First-principles data

Q: What does r2SCAN, harmonic, at constant volume give for cubic silver zirconium telluride (Ag3ZrTe4) [P-43m, cubic]?
A: The harmonic heat capacity at 298 K by r2SCAN is 194.4 J/(mol K).

Task: estimate the r2SCAN meta-GGA result for tetragonal copper zinc aluminum selenide (CuZn2AlSe4) [I-42m, tetragonal].
Answer: isochoric heat capacity (50 K) 63.2 J/(mol K), isochoric heat capacity (100 K) 125.6 J/(mol K), isochoric heat capacity (200 K) 172.8 J/(mol K), isochoric heat capacity (298 K) 186.4 J/(mol K), isochoric heat capacity (600 K) 196.0 J/(mol K) and isochoric heat capacity (1000 K) 198.4 J/(mol K)

Task: estimate the r2SCAN meta-GGA result for hexagonal potassium zinc phosphide (KZnP) [P63/mmc, hexagonal].
Answer: isochoric heat capacity (50 K) 23.7 J/(mol K), isochoric heat capacity (100 K) 47.7 J/(mol K), isochoric heat capacity (200 K) 64.5 J/(mol K), isochoric heat capacity (298 K) 69.6 J/(mol K), isochoric heat capacity (600 K) 73.5 J/(mol K) and isochoric heat capacity (1000 K) 74.4 J/(mol K)

Task: estimate the r2SCAN meta-GGA result for orthorhombic scandium zirconium nickel silicide (ScZr2Ni4Si4) [Immm, orthorhombic].
Answer: energy above hull 11 meV/atom, cohesive energy 5.68 eV/atom, states at Fermi level 0.57 per eV per atom, unenhanced Sommerfeld coefficient 14.6 mJ/(mol K²) and density 6.11 g/cm³

Task: estimate the r2SCAN meta-GGA result for rhombohedral lanthanum tantalum oxide (La6TaO12) [R-3, rhombohedral].
Answer: isochoric heat capacity (50 K) 89 J/(mol K), isochoric heat capacity (100 K) 209 J/(mol K), isochoric heat capacity (200 K) 350 J/(mol K), isochoric heat capacity (298 K) 407 J/(mol K), isochoric heat capacity (600 K) 454 J/(mol K) and isochoric heat capacity (1000 K) 467 J/(mol K)

Task: estimate the r2SCAN meta-GGA result for cubic Mg-Pt-Cu compound MgPtCu4 [F-43m, cubic].
Answer: energy above hull 96 meV/atom, cohesive energy 4.04 eV/atom, states at Fermi level 0.35 per eV per atom, unenhanced Sommerfeld coefficient 4.98 mJ/(mol K²), density 10.03 g/cm³ and formation energy with spin-orbit coupling -0.197 eV/atom

Task: estimate the PBEsol+DMFT result for the (110) surface of HfNbMn2 [P4/mmm] (8.7 Å film).
Answer: electronic heat capacity coefficient γ 24.872 mJ/(mol K²)

Q: What does r2SCAN+rVV10 give for hexagonal Hg3AsS4Cl [P63mc, hexagonal]?
A: The isochoric heat capacity (50 K) is 92.7 J/(mol K), the isochoric heat capacity (100 K) is 144.0 J/(mol K), the isochoric heat capacity (200 K) is 193.5 J/(mol K), the isochoric heat capacity (298 K) is 208.8 J/(mol K), the isochoric heat capacity (600 K) is 220.5 J/(mol K) and the isochoric heat capacity (1000 K) is 223.2 J/(mol K).

Q: What does r2SCAN+rVV10 give for 72.6ZrO2–17.2Ta2O5–10.2Al2O3 glass (mol%) (remark: a learned potential made the glass)?
A: The vibrational entropy at 300 K is 2.21 k_B per atom and the zero-point energy is 72.4 meV/atom.

Task: estimate the r2SCAN+rVV10 result for tetragonal silver copper tantalum telluride (Ag2CuTaTe4) [P-42m, tetragonal].
Answer: vibrational entropy (50 K) 66.4 J/(mol K), vibrational entropy (100 K) 152.0 J/(mol K), vibrational entropy (200 K) 270.4 J/(mol K), vibrational entropy (298 K) 346.4 J/(mol K), vibrational entropy (600 K) 483.2 J/(mol K) and vibrational entropy (1000 K) 584.8 J/(mol K)

Q: What does r2SCAN+rVV10 give for rhombohedral Tl3(SeO4)2 [R-3m, rhombohedral]?
A: The energy above hull is 12 meV/atom, the cohesive energy is 3.58 eV/atom, the states at Fermi level is 0.19 per eV per atom, the unenhanced Sommerfeld coefficient is 5.7 mJ/(mol K²), the density is 7.27 g/cm³ and the formation energy with spin-orbit coupling is -0.824 eV/atom.

Task: estimate the r2SCAN meta-GGA result for tetragonal barium gold germanide (BaAu4Ge3) [P4/mmm, tetragonal].
Answer: energy above hull 89 meV/atom, cohesive energy 3.71 eV/atom, states at Fermi level 0.41 per eV per atom, unenhanced Sommerfeld coefficient 7.76 mJ/(mol K²), density 10.96 g/cm³ and formation energy with spin-orbit coupling -0.287 eV/atom

Task: estimate the PBEsol+DMFT result for rhombohedral titanium gallium boride (Ti2GaB6) [R-3m, rhombohedral].
Answer: electronic heat capacity coefficient γ 4.626 mJ/(mol K²)

Q: What does r2SCAN+U+rVV10 give for triclinic copper chromium chloride (Cu2CrCl6) [P-1, triclinic]?
A: The energy above hull is 20 meV/atom, the states at Fermi level is 0.61 per eV per atom, the unenhanced Sommerfeld coefficient is 12.87 mJ/(mol K²) and the density is 3.52 g/cm³.

Task: estimate the r2SCAN meta-GGA result for ScAu6In [C2/m].
Answer: energy above hull 29 meV/atom, cohesive energy 3.78 eV/atom, states at Fermi level 0.32 per eV per atom, unenhanced Sommerfeld coefficient 6.08 mJ/(mol K²), density 15.33 g/cm³ and formation energy with spin-orbit coupling -0.412 eV/atom

Task: estimate the r2SCAN meta-GGA result for rhombohedral nickel titanium telluride (NiTi3Te6) [R-3, rhombohedral].
Answer: energy above hull 63 meV/atom, cohesive energy 3.93 eV/atom, states at Fermi level 0.44 per eV per atom, unenhanced Sommerfeld coefficient 10.4 mJ/(mol K²), density 6.53 g/cm³ and formation energy with spin-orbit coupling -0.697 eV/atom